[HSE06] Ge1 P2 Sn1 (Ima2): calculated energy gap = 0.00 eV